C10H10Cl4N2Pt (C2/m) / PET-MAD-S 1.6+D3(BJ) (machine-learned potential) / unit cell volume (54 atoms): 612.5 Å³
WHfSi2 (P21/m) / GGA-PBEsol / cell volume V (8 atoms): 122.7 Å³ / volume per atom: 15.34 Å³
Hg5SeTe4 (I-4) / Stillinger-Weber (force field) / cell volume: 650.5 Å³ / number of formula units Z: 2
SiTe (No. 5) / rVV10 / unit cell volume: 250.4 Å³ / number of atoms in the cell: 8